{"compound": "orthorhombic nickel rhodium arsenide NiRhAs", "space_group": "Pnma", "method": "DFT (r2SCAN)", "mean Bader effective charge QB of Ni [e]": 0.14, "mean Bader effective charge QB of Rh [e]": -0.06, "mean Bader effective charge QB of As [e]": -0.08}
{"compound": "As2SeS2", "space_group": "P21/c", "system": "holes", "method": "HSE06 with spin–orbit coupling", "Seebeck coefficient (1e+18 cm⁻³ doping, 300 K) [μV/K]": 567, "Seebeck coefficient (1e+19 cm⁻³ doping, 300 K) [μV/K]": 370, "Seebeck coefficient (1e+20 cm⁻³ doping, 300 K) [μV/K]": 184, "Seebeck coefficient (1e+21 cm⁻³ doping, 300 K) [μV/K]": 55}
{"compound": "rhombohedral rubidium potassium gold phosphide RbK2Au3P2", "space_group": "R-3m", "method": "hybrid DFT (HSE06)", "computed minimum direct band gap [eV]": 1.66, "computed Eg^SOC [eV]": 1.42, "computed minimum direct band gap with spin-orbit coupling [eV]": 1.42}
{"compound": "trigonal strontium magnesium fluoride SrMg2F6", "space_group": "P-31m", "method": "DFT (r2SCAN)", "computed minimum direct band gap [eV]": 8.10}
{"compound": "hexagonal indium gallium nitride InGa2N3", "space_group": "P63mc", "method": "DFT (r2SCAN)", "average volume per atom [A^3/atom]": 12.7}
{"compound": "orthorhombic potassium sodium iron oxide K2NaFeO3", "space_group": "Cmme", "method": "r2SCAN+U", "elastic modulus c11 [GPa]": 110, "elastic modulus c12 [GPa]": 30.6, "elastic modulus c13 [GPa]": 46.6, "elastic modulus c22 [GPa]": 91.4, "elastic modulus c23 [GPa]": 35.2, "elastic modulus c33 [GPa]": 110}
{"compound": "TiMo2Cr", "space_group": "F-43m", "method": "DFT (r2SCAN)", "unscreened Drude plasma energy [eV]": 5.36, "position of the lowest plasmon resonance [eV]": 10.73, "total solar absorptance of an opaque surface [%]": 36, "visible light transmittance of a 10 nm film [%]": 14, "average interband contribution to Im(ε) in the 800–2500 nm range": 48}
{"compound": "orthorhombic calcium zirconate", "space_group": "Cmcm", "system": "on the lattice of SrZrO3", "method": "mBJ", "computed band gap [eV]": 4.48}
{"compound": "La2ZnPdO6", "space_group": "P21/c", "method": "DFT (r2SCAN)", "minimum palladium–oxygen bond distance d_min [Å]": 2.01, "minimum zinc–oxygen bond distance d_min [Å]": 2.06, "minimum lanthanum–oxygen bond distance d_min [Å]": 2.40}
{"compound": "hexagonal beryllium oxide", "space_group": "P63/m", "measured": "BeO (P63mc): band gap 10.6 eV", "method": "sX-LDA", "computed minimum vertical band gap [eV]": 7.978}
{"compound": "tetragonal La2Pd3Ga4Sn intermetallic", "space_group": "P-4m2", "method": "HSE03", "electronic density of states near the Fermi level (within about 0.4 eV) [states/eV per atom]": 0.470}
{"compound": "monoclinic copper gold selenide CuAuSe2", "space_group": "C2/m", "method": "r2SCAN+rVV10", "optical dielectric constant (real part, 633 nm)": 1.5, "imaginary permittivity ε″ at 633 nm": 17}